Crystal & Space group & Theory & Remark & Result \\
\hline
EuCu$_2$O$_4$ & I4$_1$/a & DFT-r2SCAN & - & magnetic moment 7.0 μB per formula unit \\
Sr$_4$Ru$_4$O$_{11}$ & Pm & DFT-r2SCAN & - & magnetic moment per formula unit 8.05 μB \\
AgCoVO$_4$ & Pnma & PBE+U & another spin order may be lower & magnetic moment 3.00 μB/formula unit \\
Cs$_3$Ce$_3$ThSe$_8$ & R$\bar{3}$m & r²SCAN+rVV10 & - & magnetic moment 1.00 μB per formula unit \\